Calculated properties

L21 Rh₂CuSn | DFT-r2SCAN | volume of the unit cell: 233.0 Å³ | number of formula units Z: 4
CrNbO₅ (P-1, #2) | r2SCAN+U+rVV10 | volume of the unit cell: 709.5 Å³ | number of formula units Z: 8
Ca₃Ta₂O₃Te₄ (P6₃, #173) | DFT-PBEsol | volume of the unit cell (24 atoms): 537.2 Å³
K₂PdH₄ (I4/mmm, #139) | PET-OMAD-S (machine-learned potential) | volume of the unit cell (Z = 2): 252.1 Å³ | volume per atom: 18.01 Å³
CaCd₃Se₂Te₂ (P3m1, #156) | MS0 | volume of the unit cell: 271.9 Å³ | number of atoms in the cell: 8
YHfCu4 (P4/mmm) | DFT-PBEsol | volume of the unit cell: 94.34 Å³ | number of atoms in the cell: 6
tilasite (CaMgAsO₄F) | DFT-PBEsol | volume of the unit cell: 391.2 Å³ | number of atoms in the cell: 32 | volume per atom: 12.23 Å³
HfNbSiN (R3m, #160) | DFT-PBEsol | volume of the unit cell (hexagonal axes): 170.4 Å³ | number of atoms in the cell: 12 | volume per atom: 14.20 Å³
Hf5NbN6 (C2/m) | DFT-r2SCAN | volume of the unit cell: 275.5 Å³ | number of atoms in the cell: 24 | volume per atom: 11.48 Å³
Mg₅InZn (P4/mmm, #123) | SCAN+rVV10 | volume of the unit cell (Z = 1): 151.0 Å³
Rb₂HgBe₁₅NiHf₁₆Te₁₆ (P1, #1) | r2SCAN+rVV10 | volume of the unit cell: 1194 Å³ | number of formula units Z: 1
SrCaCuSb (I-4m2) | DFT-r2SCAN | volume of the unit cell: 223.4 Å³ | number of atoms in the cell: 8
TeAsI (P3m1, #156) | r2SCAN+D3(BJ) | volume of the unit cell: 95.60 Å³ | number of formula units Z: 1 | volume per atom: 31.87 Å³
C₂₁H₂₈N₂O₆ (P1, #1) | r2SCAN+rVV10 | volume of the unit cell: 483.4 Å³ | number of formula units Z: 1
CsLi₂TeCl (I4mm, #107) | DFT (LDA) | volume of the unit cell (10 atoms): 264.1 Å³
C₁₃H₁₀F₂N₂O₃ (P-1, #2) | r2SCAN+rVV10 | volume of the unit cell (60 atoms): 584.4 Å³ | volume per atom: 9.740 Å³
Li₂TaAsO₆ (R-3, #148) | DFT-PBEsol | volume of the unit cell (hexagonal axes): 289.2 Å³ | number of formula units Z: 3
Li₂SrGeS₄ (I-42m, #121) | DFT-HSE06 | volume of the unit cell: 336.2 Å³ | number of atoms in the cell: 16 | volume per atom: 21.01 Å³
β-magnesium sulfate | DFT-r2SCAN | volume of the unit cell: 272.6 Å³ | number of formula units Z: 4
TiZn₂Sb (I-4m2, #119) | OFR2 | volume of the unit cell (Z = 2): 133.2 Å³ | volume per atom: 16.65 Å³
MnAl₂I₆Br₂ (C2/m, #12) | r2SCAN+U+rVV10 | volume of the unit cell (22 atoms): 830.7 Å³
PdInSb (P4/nmm, #129) | DFT-PBEsol | volume of the unit cell: 133.8 Å³ | number of atoms in the cell: 6
Mg₂Pt₆B (Fm-3m, #225) | PET-OMat-S (machine-learned potential) | volume of the unit cell (Z = 4): 539.3 Å³ | volume per atom: 14.98 Å³
AgAu₂Ge (Cmcm, #63) | DFT-PBEsol | volume of the unit cell: 274.0 Å³ | number of formula units Z: 4 | volume per atom: 17.13 Å³